Computed values

monoclinic Cu$_2$SiS$_3$(010)/rhombohedral Bi$_2$Te$_3$(0001) interface
functional: r²SCAN+rVV10 with HSE06 band edges
valence offset (film less substrate): -0.181 eV
conduction offset (film less substrate): 2.06 eV

I-4 ZnGa2Se4(100) on I-42d CuInSe2(103)
functional: r²SCAN+rVV10 with HSE06 band edges
valence offset (film less substrate): -0.916 eV
conduction offset (film less substrate): 0.771 eV

cubic RuSi(100)/rhombohedral ZnCO$_3$(10-14) interface
functional: r²SCAN+rVV10 with HSE06 band edges
valence offset (film less substrate): 3.19 eV
conduction offset (film less substrate): -1.95 eV

cubic RbCl(100)/tetragonal SnO$_2$(100) interface, coincidence cell 2
functional: r²SCAN+rVV10 with HSE06 band edges
valence offset (film less substrate): -0.405 eV
conduction offset (film less substrate): 3.03 eV

trigonal CaCd$_2$As$_2$(0001)/tetragonal AgTcO$_4$(001) interface
functional: r²SCAN+rVV10 with HSE06 band edges
valence offset (film less substrate): 2.26 eV
conduction offset (film less substrate): 0.645 eV

cubic InP(100)/cation-ordered rock-salt Li$_3$NbO$_4$(100) interface, coincidence cell 2
functional: r²SCAN+rVV10 with HSE06 band edges
valence offset (film less substrate): 3.16 eV
conduction offset (film less substrate): -0.941 eV

orthorhombic SrBi$_2$Ta$_2$O$_9$(100)/cubic NaCl(100) interface
functional: r²SCAN+rVV10 with HSE06 band edges
valence offset (film less substrate): 0.354 eV
conduction offset (film less substrate): -2.60 eV

HfO$_2$(010) (Pbca)/monoclinic Sr$_2$B$_2$O$_5$(101) interface
functional: r²SCAN+rVV10 with HSE06 band edges
valence offset (film less substrate): 0.80 eV
conduction offset (film less substrate): 0.64 eV